Computed values

Calculations on ZrCuAu<sub>2</sub> (space group Pmmn) with r2SCAN meta-GGA yield an energy above the convex hull of 46 meV atom⁻¹, an E<sub>coh</sub> per atom of 4.55 eV per atom, a density of states at the Fermi energy of 0.45 per eV per atom, an unrenormalized Sommerfeld coefficient γ<sub>0</sub> of 4.24 mJ/(mol K²), a density of 13.35 g/cm3 and an E<sub>form</sub> (SOC) of -0.467 eV per atom.
With r2SCAN meta-GGA, we obtain for ScRu<sub>2</sub>Al<sub>10</sub> (space group Cmcm) an energy above the convex hull of 3 meV atom⁻¹, an E<sub>coh</sub> per atom of 4.56 eV per atom, a density of states at the Fermi energy of 0.29 per eV per atom, an unrenormalized Sommerfeld coefficient γ<sub>0</sub> of 9.0 mJ/(mol K²) and a density of 4.19 g/cm3.
With r2SCAN meta-GGA, we obtain for VIrSi (space group P-6m2) an energy above the convex hull of 136 meV atom⁻¹, an E<sub>coh</sub> per atom of 6.15 eV per atom, a density of states at the Fermi energy of 0.64 per eV per atom, an unrenormalized Sommerfeld coefficient γ<sub>0</sub> of 4.50 mJ/(mol K²), a density of 11.02 g/cm3 and an E<sub>form</sub> (SOC) of -0.659 eV per atom.
With r2SCAN meta-GGA, we obtain for CaTiNi<sub>2</sub> (space group P4/mmm) an energy above the convex hull of 131 meV atom⁻¹, an E<sub>coh</sub> per atom of 4.22 eV per atom, a density of states at the Fermi energy of 0.69 per eV per atom, an unrenormalized Sommerfeld coefficient γ<sub>0</sub> of 6.48 mJ/(mol K²) and a density of 5.24 g/cm3.
With PET-OMat, harmonic, at constant volume, on a structure that the potential relaxed and DFT didn't, we obtain for RbSmGaH<sub>7</sub> (space group P-1) a harmonic phonon heat capacity at 298 K calculated with a machine-learned potential of 132 J/(mol K).
With r2SCAN+rVV10, we obtain for CrPSe3S (space group C2/m) a vibrational entropy S<sub>vib</sub> at T = 50 K of 21.0 J/(mol K), a vibrational entropy S<sub>vib</sub> at T = 100 K of 60.6 J/(mol K), a vibrational entropy S<sub>vib</sub> at T = 200 K of 130.8 J/(mol K), a vibrational entropy S<sub>vib</sub> at T = 298 K of 181.2 J/(mol K), a vibrational entropy S<sub>vib</sub> at T = 600 K of 279.6 J/(mol K) and a vibrational entropy S<sub>vib</sub> at T = 1000 K of 355.2 J/(mol K).
Calculations on Rh<sub>2</sub>CuGe (space group Fm-3m) with PET-OMAD-S (machine-learned potential) yield a lowest optical phonon frequency at Γ (imaginary shown as negative) of 176.9 cm-1, a mean coefficient of linear thermal expansion at T = 300 K of 11.27 10⁻⁶/K, a Grüneisen γ(300 K) of 2.313, a molar heat capacity at constant pressure and 300 K of 96.28 J/(mol K) and an absolute entropy at 298.15 K of 130.16 J/(mol K).
Calculations on Hg<sub>5</sub>Te<sub>4</sub>Se (space group I-4) with a learned potential, harmonic, at constant volume, without any electrons' part, on a structure that the potential relaxed and DFT didn't yield a harmonic phonon heat capacity at 298 K calculated with a machine-learned potential of 244 J/(mol K).
Calculations on Ta3NbMn8 (space group P3m1) with r2SCAN meta-GGA yield an energy above the convex hull of 0.0 meV atom⁻¹, an E<sub>coh</sub> per atom of 4.76 eV per atom, a density of states at the Fermi energy of 0.74 per eV per atom, an unrenormalized Sommerfeld coefficient γ<sub>0</sub> of 21.1 mJ/(mol K²), a density of 10.36 g/cm3 and an E<sub>form</sub> (SOC) of -0.089 eV per atom.
With r2SCAN meta-GGA, we obtain for amorphous Fe61B20Hf19 (remark: a learned potential made the glass) a vibrational contribution to the entropy at 300 K of 3.33 k_B per atom and a zero-point vibrational energy of 45.2 meV atom⁻¹.
With PBEsol+DMFT, we obtain for CaNbO<sub>2</sub> (space group R-3m) a Sommerfeld coefficient γ of 3.064 mJ/(mol K²).
Calculations on amorphous As30Ge11Te59 with r2SCAN+rVV10 (remark: a learned potential made the glass) yield a vibrational contribution to the entropy at 300 K of 5.57 k_B per atom and a zero-point vibrational energy of 21.4 meV atom⁻¹.
Calculations on In3SnSe6 (space group P21/m) with r2SCAN+rVV10 yield an energy above the convex hull of 68 meV atom⁻¹, an E<sub>coh</sub> per atom of 3.31 eV per atom, a density of states at the Fermi energy of 0.12 per eV per atom, an unrenormalized Sommerfeld coefficient γ<sub>0</sub> of 2.8 mJ/(mol K²), a density of 6.09 g/cm3 and an E<sub>form</sub> (SOC) of -0.550 eV per atom.
With r2SCAN meta-GGA, we obtain for Gd<sub>2</sub>Ni<sub>2</sub>In (space group Cmmm) an energy above the convex hull of 0.0 meV atom⁻¹, an E<sub>coh</sub> per atom of 4.43 eV per atom, a density of states at the Fermi energy of 0.60 per eV per atom, an unrenormalized Sommerfeld coefficient γ<sub>0</sub> of 7.05 mJ/(mol K²) and a density of 8.77 g/cm3.
Calculations on CuCr<sub>4</sub>GeS<sub>8</sub> (space group F-43m) with r2SCAN meta-GGA yield an isochoric molar heat capacity at 50 K of 49 J/(mol K), an isochoric molar heat capacity at 100 K of 151 J/(mol K), an isochoric molar heat capacity at 200 K of 270 J/(mol K), an isochoric molar heat capacity at 298 K of 309 J/(mol K), an isochoric molar heat capacity at 600 K of 339 J/(mol K) and an isochoric molar heat capacity at 1000 K of 346 J/(mol K).
Calculations on Hf<sub>2</sub>Ti<sub>3</sub>TaN<sub>6</sub> (space group C2/m) with r2SCAN meta-GGA yield an energy above the convex hull of 80 meV atom⁻¹, an E<sub>coh</sub> per atom of 7.05 eV per atom, a density of states at the Fermi energy of 0.42 per eV per atom, an unrenormalized Sommerfeld coefficient γ<sub>0</sub> of 12.0 mJ/(mol K²), a density of 10.17 g/cm3 and an E<sub>form</sub> (SOC) of -1.754 eV per atom.
Calculations on Ni<sub>6</sub>Ga<sub>2</sub>B (space group Fm-3m) with r2SCAN meta-GGA yield an energy above the convex hull of 21 meV atom⁻¹, an E<sub>coh</sub> per atom of 4.73 eV per atom, a density of states at the Fermi energy of 0.53 per eV per atom, an unrenormalized Sommerfeld coefficient γ<sub>0</sub> of 11.25 mJ/(mol K²) and a density of 8.64 g/cm3.
With PBEsol+DMFT, we obtain for Ir2Co (space group C2/m) a Sommerfeld coefficient γ of 18.549 mJ/(mol K²).
Calculations on HfZr2Au (space group P4/mmm) with r2SCAN meta-GGA yield an energy above the convex hull of 36 meV atom⁻¹, an E<sub>coh</sub> per atom of 5.62 eV per atom, a density of states at the Fermi energy of 0.68 per eV per atom, an unrenormalized Sommerfeld coefficient γ<sub>0</sub> of 6.40 mJ/(mol K²), a density of 10.88 g/cm3 and an E<sub>form</sub> (SOC) of -0.346 eV per atom.
Calculations on Ta3Ru (space group Pm-3n) with PBEsol+DMFT yield a Sommerfeld coefficient γ of 6.240 mJ/(mol K²).
Calculations on amorphous Hf<sub>0.8</sub>Mg<sub>0.12</sub>Sr<sub>0.08</sub>O<sub>1.643</sub>N<sub>0.105</sub> with r2SCAN+rVV10 (remark: a learned potential made the glass) yield a vibrational contribution to the entropy at 300 K of 2.49 k_B per atom and a zero-point vibrational energy of 66.4 meV atom⁻¹.
Calculations on Cu2NiGaS4 (space group I-42m) with r2SCAN meta-GGA yield an energy above the convex hull of 27 meV atom⁻¹, an E<sub>coh</sub> per atom of 3.92 eV per atom, a density of states at the Fermi energy of 0.37 per eV per atom, an unrenormalized Sommerfeld coefficient γ<sub>0</sub> of 6.96 mJ/(mol K²) and a density of 4.46 g/cm3.
Calculations on co-substituted Ag<sub>3</sub>Sn (Zn on 4/18 Ag sites, Ga on 1/6 Sn sites) with r2SCAN meta-GGA yield a (V<sub>compound</sub> − V<sub>elements</sub>)/V<sub>elements</sub> of -4.31 %, a formation energy relative to the pure elements of 0.0212 eV/atom and an E(compound) − E(competing phases) of 0.039 eV/atom.
With PBEsol+DMFT, we obtain for NbCo2Sn (space group Fm-3m) a Sommerfeld coefficient γ of 31.864 mJ/(mol K²).
With r2SCAN meta-GGA, we obtain for CrMn<sub>2</sub>Pd<sub>9</sub> (space group P4/mmm) an energy above the convex hull of 7 meV atom⁻¹, an E<sub>coh</sub> per atom of 4.19 eV per atom, a density of states at the Fermi energy of 0.94 per eV per atom, an unrenormalized Sommerfeld coefficient γ<sub>0</sub> of 26.6 mJ/(mol K²) and a density of 10.46 g/cm3.
Calculations on MnNiPtIn (space group F-43m) with r2SCAN meta-GGA yield an energy above the convex hull of 105 meV atom⁻¹, an E<sub>coh</sub> per atom of 4.39 eV per atom, a density of states at the Fermi energy of 0.62 per eV per atom, an unrenormalized Sommerfeld coefficient γ<sub>0</sub> of 5.84 mJ/(mol K²), a density of 11.58 g/cm3 and an E<sub>form</sub> (SOC) of -0.387 eV per atom.
Calculations on Ti2Au4Cd3 (space group P-3m1) with PBEsol+DMFT yield a Sommerfeld coefficient γ of 19.800 mJ/(mol K²).
With r2SCAN+rVV10, we obtain for Ba<sub>6</sub>Sb<sub>3</sub>O<sub>2</sub> (space group I4/mmm) an energy above the convex hull of 56 meV atom⁻¹, an E<sub>coh</sub> per atom of 4.34 eV per atom, a density of states at the Fermi energy of 0.57 per eV per atom, an unrenormalized Sommerfeld coefficient γ<sub>0</sub> of 14.7 mJ/(mol K²), a density of 5.22 g/cm3 and an E<sub>form</sub> (SOC) of -1.851 eV per atom.
With r2SCAN meta-GGA, we obtain for Mn2AlC (space group R3m) an energy above the convex hull of 24 meV atom⁻¹, an E<sub>coh</sub> per atom of 4.60 eV per atom, a density of states at the Fermi energy of 0.35 per eV per atom, an unrenormalized Sommerfeld coefficient γ<sub>0</sub> of 3.32 mJ/(mol K²) and a density of 5.49 g/cm3.
With r2SCAN meta-GGA, we obtain for La8RuIn2 (space group C2/m) an energy above the convex hull of 32 meV atom⁻¹, an E<sub>coh</sub> per atom of 4.23 eV per atom, a density of states at the Fermi energy of 0.89 per eV per atom, an unrenormalized Sommerfeld coefficient γ<sub>0</sub> of 23.0 mJ/(mol K²) and a density of 6.87 g/cm3.
Calculations on MgHf<sub>2</sub>Pt<sub>3</sub> (space group Imma) with r2SCAN meta-GGA yield an energy above the convex hull of 78 meV atom⁻¹, an E<sub>coh</sub> per atom of 6.29 eV per atom, a density of states at the Fermi energy of 0.53 per eV per atom, an unrenormalized Sommerfeld coefficient γ<sub>0</sub> of 7.50 mJ/(mol K²), a density of 14.91 g/cm3 and an E<sub>form</sub> (SOC) of -1.021 eV per atom.
With PBEsol+DMFT, we obtain for a NiAgZn<sub>4</sub>(1 0 0) slab (space group C2/m) (t<sub>film</sub> = 4.3 Å) a Sommerfeld coefficient γ of 8.286 mJ/(mol K²).